[r2SCAN+rVV10 shifted to the HSE06 gap] C14H14N4O6 (space group P-1, #2): zero-frequency electronic refractive index = 1.78, optical dielectric constant = 3.18, n at 589 nm = 1.83, Δn(λ → ∞) = 0.397, birefringence Δn at 589 nm = 0.446, constringence = 19
[GGA-PBEsol] Ti4CuHg3 (space group I4/mmm, #139): magnetization M = 0.2 μB per atom
[HSE] CrPTeS3 (space group C2/m, #12): computed band gap of the monolayer = 2.14 eV
[r²SCAN] CuSnIrS4 (space group Imma, #74): electron Fröhlich parameter αe = 0.331, conduction-band polaron binding energy = 7.9 meV, m*_pol (electron) = 0.49 m_0, hole Fröhlich parameter αh = 0.490, E_bind of the hole polaron = 12 meV, polaron effective mass mp* (holes) = 0.75 m_0
[PBEsol+DMFT] MnIr3 (space group Pm-3m, #221), neutral Ir vacancy, 32-atom supercell: maximum PM-phase persistent d-shell moment = 2.107 μB, largest unscreened (instantaneous) d-shell local moment = 2.806 μB
[r²SCAN] BaAg6Se4 (space group I4/mmm, #139): occupation n_4d per Ag atom = 9.9, barycentre of the filled part of the Ag 4d band referenced to the Fermi energy = -4.02 eV, occupation n_5p per Ba atom = 6.0, barycentre of the filled part of the Ba 5p band referenced to the Fermi energy = -14.02 eV, occupation n_4p per Se atom = 5.0, barycentre of the filled part of the Se 4p band referenced to the Fermi energy = -3.11 eV
[r2SCAN + SOC] ScMnFe4 (space group F-43m, #216): orbital contribution to the Mn magnetic moment with spins oriented along the a axis = -0.002 μB, orbital contribution to the Fe magnetic moment with spins oriented along the a axis = 0.035 μB
[r2SCAN+rVV10] Na2CeCu2Te4 (space group C2/m): magnetization M = 0.0 μB per atom
[r2SCAN + SOC] Pt5TlAs (space group P4/mmm, #123) (remark: The undoped crystal's own electrons and holes change the coefficient by 10 μV/K or more up to 10²⁰ per cm³ at 300 K, up to 10²¹ at 600 K and up to 10²¹ at 900 K, and the second set's often at heavier doping and lower temperature too. Those values, of which some even have their sign reversed, hang on the overlap, and on giving electrons and holes the same relaxation time. r2SCAN can close a real gap. HSE06 gives these bands no gap): 300 K thermoelectric power (TEP) without doping = -2 μV K⁻¹, 600 K thermoelectric power (TEP) without doping = -4 μV K⁻¹, 900 K thermoelectric power (TEP) without doping = -8 μV K⁻¹
[HSE] GaBiO4 (space group Cmmm): cell volume per atom = 12 Å³/atom
[GGA-PBEsol] Fe2CoMn3 (space group P2/m, #10), pressure: 8 GPa: lattice constant a = 4.194 Å, unit-cell edge length b = 2.400 Å, unit cell dimension c = 5.906 Å, crystal density = 9.367 g/cm³, mean nearest-neighbour (NN) spacing = 2.394 Å, d_min(Mn–first shell) = 2.393 Å
[r²SCAN] VAlB4 (space group P6/mmm): formation enthalpy = -0.4 eV atom⁻¹